Simulation summary

With r2SCAN, we obtain for AgScGeS3 in Pnma a S 3p PDOS per atom integrated over occupied states of 4.7 and a centre of gravity of the occupied S 3p states with respect to the top of the valence band of -3.03 eV.

With r2SCAN, we obtain for the gadolinium platinum silicide GdPt$_{2}$Si in Pnma a Si 3p PDOS per atom integrated over occupied states of 2.9 and an occupied Si 3p band center relative to the Fermi level of -4.36 eV.

With r2SCAN+U, we obtain for MnFeB$_{2}$O$_{6}$ in P$\bar{1}$ a Mn 3d PDOS per atom integrated over occupied states of 4.9, a centre of gravity of the occupied Mn 3d states with respect to the top of the valence band of -3.90 eV, a Fe 3d PDOS per atom integrated over occupied states of 5.6, a centre of gravity of the occupied Fe 3d states with respect to the top of the valence band of -6.52 eV, a B 2p PDOS per atom integrated over occupied states of 1.0 and a centre of gravity of the occupied B 2p states with respect to the top of the valence band of -5.65 eV.

Calculations on PbRb$_{4}$P$_{2}$S$_{8}$ in Ibam with r2SCAN+rVV10 yield a S 3p PDOS per atom integrated over occupied states of 4.8 and a centre of gravity of the occupied S 3p states with respect to the top of the valence band of -1.84 eV.